Calculated properties

Lu4Ir7Ge4Si2 (I4/mmm) by DFT-PBE => total spin moment 0.00 μB/formula unit
Gd2O2BrCl (P4mm) by r²SCAN+rVV10 => total spin moment 0.00 μB/formula unit
Ga2SbP (I-42d) by DFT-r2SCAN => total spin moment 0.00 μB/formula unit
Ti5Mn8 (Cm) by DFT-r2SCAN => total spin moment 2.16 μB/formula unit
wurtz-stannite AgCd2GaS4 by r²SCAN+rVV10 => total spin moment 0.00 μB/formula unit
gadolinium cobalt silicide GdCoSi3 (Fmm2) by v2-sregTM (remark: another spin order may be lower) => total spin moment 6.89 μB/formula unit
magnesium nickel zirconium oxide MgNiZrO4 (P2/c) by r²SCAN+U => total spin moment 0.00 μB/formula unit
KCrF2Cl2 (P4/mmm) by vdW-DF-cx (remark: not the ground state) => total spin moment 3.0 μB/formula unit
Si2BAs (I-42d) by DFT-r2SCAN => total spin moment 0.00 μB/formula unit
Sr3AgOsO6 (R-3c) by DFT-r2SCAN => total spin moment 0.00 μB/formula unit
RbMgBO3 (P2_1/c) by DFT-r2SCAN => total spin moment 0.00 μB/formula unit
Hf2VS2Se4 (P3m1) by rVV10 (remark: another spin order may be lower) => total spin moment 1.07 μB/formula unit
yttrium hafnium zirconium nitride YHf2ZrN4 (P2_1/m) by DFT-r2SCAN => total spin moment 0.00 μB/formula unit
tungsten rhenium boride WReB4 (P-6m2) by DFT-r2SCAN => total spin moment 0.00 μB/formula unit
KCuTi2Se4 (R-3m) by DFT-r2SCAN => total spin moment 0.00 μB/formula unit
V6FeGa intermetallic (Amm2) by DFT-r2SCAN => total spin moment 0.10 μB/formula unit